Na3AgS2 (Ibam) was studied in r²SCAN, where its Fröhlich coupling constant α for electrons equals 1.42, its stabilisation energy of the electron polaron equals 47 meV, its effective mass of the electron polaron equals 0.54 m_e and its mean polar LO phonon energy equals 33 meV.
Within r²SCAN, beta-Zr2N2S is found to have a Fröhlich coupling constant α for electrons of 0.683, a stabilisation energy of the electron polaron of 47 meV, an effective mass of the electron polaron of 0.49 m_e, a hole Fröhlich parameter αh of 0.708, a hole polaron binding energy of 49 meV and a hole effective mass including the polaron correction of 0.56 m_e.
Within r²SCAN, Rb3In(IO3)6 (P-1) is found to have a Fröhlich coupling constant α for electrons of 3.12, a stabilisation energy of the electron polaron of 125 meV, an effective mass of the electron polaron of 1.6 m_e, a hole Fröhlich parameter αh of 4.73, a hole polaron binding energy of 197 meV and a mean polar LO phonon energy of 38 meV.
Within r²SCAN, ScInS2 (R-3m) is found to have a Fröhlich coupling constant α for electrons of 2.06, a stabilisation energy of the electron polaron of 53 meV, an effective mass of the electron polaron of 1.3 m_e, a hole Fröhlich parameter αh of 1.31, a hole polaron binding energy of 34 meV and a hole effective mass including the polaron correction of 0.40 m_e.
Na4Ga3Si3O12Cl sodalite was studied in r²SCAN, where its Fröhlich coupling constant α for electrons equals 2.79, its stabilisation energy of the electron polaron equals 155 meV, its effective mass of the electron polaron equals 0.86 m_e, its hole Fröhlich parameter αh equals 14.5 and its mean polar LO phonon energy equals 53 meV.
Na2Se2O7 (P-1) was studied in r²SCAN, where its Fröhlich coupling constant α for electrons equals 3.24, its stabilisation energy of the electron polaron equals 150 meV, its effective mass of the electron polaron equals 1.3 m_e, its hole Fröhlich parameter αh equals 10.5 and its mean polar LO phonon energy equals 44 meV.
Within r2SCAN+U, HT-LiCoO2 is found to have a Fröhlich coupling constant α for electrons of 2.07, a stabilisation energy of the electron polaron of 157 meV, an effective mass of the electron polaron of 2.6 m_e, a hole Fröhlich parameter αh of 3.00, a hole polaron binding energy of 230 meV and a hole effective mass including the polaron correction of 7.5 m_e.
anti-Ruddlesden–Popper Ca4As2O was studied in r²SCAN, where its Fröhlich coupling constant α for electrons equals 1.24, its stabilisation energy of the electron polaron equals 40 meV, its effective mass of the electron polaron equals 0.39 m_e, its hole Fröhlich parameter αh equals 1.71, its hole polaron binding energy equals 56 meV and its hole effective mass including the polaron correction equals 0.95 m_e.
suolunite (Ca2Si2O5(OH)2·H2O) was studied in r²SCAN, where its Fröhlich coupling constant α for electrons equals 2.49, its stabilisation energy of the electron polaron equals 176 meV, its effective mass of the electron polaron equals 0.78 m_e, its hole Fröhlich parameter αh equals 8.00 and its mean polar LO phonon energy equals 68 meV.
Within r²SCAN, Rb2Sn2O3 (R-3m) is found to have a Fröhlich coupling constant α for electrons of 1.49, a stabilisation energy of the electron polaron of 59 meV, an effective mass of the electron polaron of 0.61 m_e, a hole Fröhlich parameter αh of 1.16, a hole polaron binding energy of 46 meV and a hole effective mass including the polaron correction of 0.31 m_e.
wurtzite-derived Mg2SbN3 (Cmc21) was studied in r²SCAN, where its Fröhlich coupling constant α for electrons equals 0.552, its stabilisation energy of the electron polaron equals 46 meV, its effective mass of the electron polaron equals 0.26 m_e, its hole Fröhlich parameter αh equals 1.35, its hole polaron binding energy equals 115 meV and its mean polar LO phonon energy equals 83 meV.
InCl3 (C2/m) was studied in r2SCAN+rVV10 and r2SCAN, where its Fröhlich coupling constant α for electrons equals 2.28, its stabilisation energy of the electron polaron equals 67 meV, its effective mass of the electron polaron equals 0.82 m_e, its hole Fröhlich parameter αh equals 5.09, its hole polaron binding energy equals 157 meV and its mean polar LO phonon energy equals 29 meV.